formula; space group; case; functional; V/N [Å³/atom]
Ga2Al2NP3; Cm; biaxially strained by +2% in the (100) plane; GFN1-xTB (tight binding); 20.0